* monoclinic CrMo₂Hf (space group No. 10): SevenNet-0 (machine-learned potential) (remark: doubtful: it relaxed to a cell whose proportions differ from the given one's by over 8%) cell volume V 65.75 Å³, number of formula units Z 1, volume per atom 16.44 Å³